First-principles data

[AMSET without the carriers' screening of phonons (r²SCAN's bands fitted to HSE06's, with spin-orbit coupling)] MgZnTeSe (R3m): relative contribution of polar optical phonons to hole scattering in the pure crystal at 600 K = 93 %, AMSET peak σS² along the most favorable axis divided by σS² along the least favorable axis at equal p-type doping and 600 K = 43.7, AMSET best-axis power factor S²σ at optimal hole doping at 600 K = 8.2 μW/(cm K²), AMSET-predicted p-type electrical conductivity at a carrier density of 10¹⁹ cm⁻³ and T = 600 K = 35 S/cm, hole mobility at p = 10¹⁹ cm⁻³ and 600 K (AMSET) = 22 cm² V⁻¹ s⁻¹
[AMSET without the carriers' screening of phonons (r²SCAN's bands fitted to HSE06's, with spin-orbit coupling)] CdAlSbTe (R3m): relative contribution of polar optical phonons to hole scattering in the pure crystal at 600 K = 92 %, AMSET peak σS² along the most favorable axis divided by σS² along the least favorable axis at equal p-type doping and 600 K = 1.3, AMSET best-axis power factor S²σ at optimal hole doping at 600 K = 17.4 μW/(cm K²), AMSET-predicted p-type electrical conductivity at a carrier density of 10¹⁹ cm⁻³ and T = 600 K = 66 S/cm, hole mobility at p = 10¹⁹ cm⁻³ and 600 K (AMSET) = 41 cm² V⁻¹ s⁻¹
[AMSET without the carriers' screening of phonons (r²SCAN's bands fitted to HSE06's, with spin-orbit coupling)] Cd4Se3S (Pmn2_1): relative contribution of polar optical phonons to hole scattering in the pure crystal at 600 K = 95 %, AMSET peak σS² along the most favorable axis divided by σS² along the least favorable axis at equal p-type doping and 600 K = 1.1, AMSET best-axis power factor S²σ at optimal hole doping at 600 K = 6.4 μW/(cm K²), AMSET-predicted p-type electrical conductivity at a carrier density of 10¹⁹ cm⁻³ and T = 600 K = 11 S/cm, hole mobility at p = 10¹⁹ cm⁻³ and 600 K (AMSET) = 7 cm² V⁻¹ s⁻¹